Simulation summary

r2SCAN meta-GGA gives Si_{Ga}-Si_{Ga} in wurtzite gallium nitride a lowest energy found relative to the nearest pair (charge +2, 4.5 Å apart) of -0.30 eV.
r2SCAN meta-GGA predicts that Al on Si's site next to Sn on Si's site in diamond cubic Si in Fd-3m has a lowest energy found relative to the nearest pair (charge -1, 3.85 Å apart) of -0.06 eV, a lowest energy found relative to the nearest pair (charge -1, 4.52 Å apart) of -0.10 eV and a lowest energy found relative to the nearest pair (charge -1, 5.45 Å apart) of -0.08 eV.